Calculated properties

[PBEsol] strontium titanium cobalt oxide (Sr4TiCoO8) in Cmmm, under 12 GPa: average DOS within approximately ±0.4 eV of the Fermi level = 0.320 states/eV per atom, spin polarisation in the vicinity of the Fermi level = -69.50 %, maximum atom-resolved spin moment = 0.677 Bohr magnetons